DFT results

When Sn8Ge7TaF48 [#69] is calculated with r2SCAN0 (remark: the magnetic order is undecided), the net moment per formula unit is 1.00 μB.
We ran r²SCAN on LiGdCu2Sb2 [#164] (remark: the magnetic order is undecided) and found that its net moment per formula unit is 7.01 μB.
We ran r²SCAN on TiTaN2 [#123] and found that its magnetic moment is 0.00 μB/formula unit.
When Ta49Ni11Si12 [#89] is calculated with r²SCAN, the net moment is 0.00 μB/formula unit.